DFT results

[r²SCAN] La2Cu4AgAl3 (P-4m2): La 5d PDOS per atom integrated over occupied states = 2.3, barycentre of the filled part of the La 5d band referenced to the Fermi energy = -2.17 eV, La 4f PDOS per atom integrated over occupied states = 0.1, barycentre of the filled part of the La 4f band referenced to the Fermi energy = -1.69 eV, Cu 3d PDOS per atom integrated over occupied states = 9.7, barycentre of the filled part of the Cu 3d band referenced to the Fermi energy = -3.20 eV